HSE06@PBE run on YTlSe2 [R-3m] finished: calculated smallest direct gap = 2.540 eV